First-principles data

With HSE06, we obtain for Ca₂Cu₂SbAs (P6̄m2, hexagonal) (remark: doubtful) a computed band gap of 0.39 eV.

With r2SCAN, we obtain for Sr₂MgZn₃Ge₄ (P4̄m2, tetragonal) a number of electrons in occupied 3d states per Zn atom of 10, a band center ε_3d − E_F of occupied Zn states of -7.66 eV, a number of electrons in occupied 4s states per Ge atom of 1.7, a band center ε_4s − E_F of occupied Ge states of -8.43 eV, a number of electrons in occupied 4p states per Ge atom of 3.8 and a band center ε_4p − E_F of occupied Ge states of -2.60 eV.

Calculations on ZrNbSnC (P3̄m1, trigonal) with r2SCAN yield an electronic density of states at the Fermi level N(E_F) of 0.35 per eV per atom.

With r2SCAN+U, we obtain for Na₃CrCl₆ (P3̄1c, trigonal) a bulk-to-shear modulus ratio of 2.30, a longitudinal speed of sound of 3.92 km/s, a v_t of 2.06 km/s, a Debye sound velocity v_D of 2.30 km/s, a Debye temperature of 237 K and a minimum lattice thermal conductivity κ_min of 0.54 W/m-K.

With PBEsol, we obtain for Fe₈Rh₃Mn₂Ni₃ (Amm2, orthorhombic) (remark: doubtful) an average volume per atom of 11.4 Å³/atom.

With PBEsol, we obtain for Cd₃HgZn₂Te₃Se₃ (Cm, monoclinic) (remark: doubtful: the gap is so narrow that the bands may be inverted) an average electron effective mass of 0.04 m₀.

With r2SCAN, we obtain for AlPO₄ (I4̄, tetragonal) a stiffness matrix element C16 of -3.0 GPa.

With r2SCAN+U, we obtain for Pu(OH)₂Br (P2₁/m, monoclinic) an average QTAIM atomic volume of Pu of 18.3 Å^3, an average QTAIM atomic volume of O of 13.2 Å^3, an average QTAIM atomic volume of H of 2.4 Å^3 and an average QTAIM atomic volume of Br of 31.6 Å^3.

With r2SCAN, we obtain for ScZrSnC (P3̄m1, trigonal) an average interband contribution to Im(ε) in the 800–2500 nm range of 22.

With r2SCAN, we obtain for the In₃AlO₆ (101̄1) surface (R3̄, rhombohedral) (terminated by half a layer of In, with O and InO₂ beneath, from the bulk band edges) a conduction band minimum below the vacuum level of 4.42 eV.

Calculations on the ZnS₁₋ₓTeₓ (x = 0.8125)–MgSe₁₋ₓTeₓ (x = 0.125) heterointerface, coherently strained to (001)-oriented ZnTe with HSE06 with spin–orbit coupling yield a conduction band offset ΔE_c (positive if lower in ZnS₀.₁₈₇₅Te₀.₈₁₂₅) of 0.0434 eV, a valence band offset ΔE_v (positive if lower in MgSe₀.₈₇₅Te₀.₁₂₅) of 1.20 eV, a computed band gap E_g of ZnS₀.₁₈₇₅Te₀.₈₁₂₅ of 1.78 eV and a computed band gap E_g of MgSe₀.₈₇₅Te₀.₁₂₅ of 3.03 eV.

With r2SCAN, we obtain for LiLaBiH (P4/nmm, tetragonal) a ΔE_hull of 0.0 meV/atom, an E_coh per atom of 3.46 eV/atom, a mass per unit volume of 7.00 g cm⁻³ and a DFT+SOC formation energy of -0.911 eV/atom.

Calculations on Cd(0001)/SrO(001) (rock salt structure) with r2SCAN+rVV10 with HSE06 band edges yield a φ_Bn of 2.13 eV.

Calculations on C₉H₇AgBF₄N₇ (P2₁/m, monoclinic) with r2SCAN+rVV10 yield a density of states effective mass for electrons of 5.9 m₀, an effective conduction band density of states (300 K) of 3.6e+20 cm⁻³, an energy separation to the next conduction band of 0.00 eV, a valence-band hole effective mass of 4.2 m₀, a m*_DOS,h of 8.5 m₀ and a N_V (300 K) of 6.2e+20 cm⁻³.

Calculations on Ba₃Mo₂O₈ (C2, monoclinic) with r2SCAN+U and HSE06 yield an ε_inf of 3.75, an ionic permittivity of 15.9, a refractive index of 1.94, an optical birefringence of 0.018, a below-bandgap Fresnel reflectance of 0.102 and an electronic part of the polarisability (α_el) of 25.1 Å³ per formula unit.

With HSE06 with spin–orbit coupling, we obtain for electrons in M-Nb2O5 (I4/mmm) a thermoelectric power at 600 K and a carrier density of 1e+18 cm⁻³ of -501 uV/K, a thermoelectric power at 600 K and a carrier density of 1e+19 cm⁻³ of -304 uV/K and a thermoelectric power at 600 K and a carrier density of 1e+20 cm⁻³ of -123 uV/K.